Simulation summary

Compound & Space group & Functional & Result \\
\hline
Sc$_2$In$_3$Al$_3$N$_8$ & Cmm2, No. 35 & LDA & unit cell volume 412.0 Å³; number of atoms in the cell 32 \\
body-centered cubic strontium & - & PBEsol & unit cell volume (2 atoms) 102.2 Å³ \\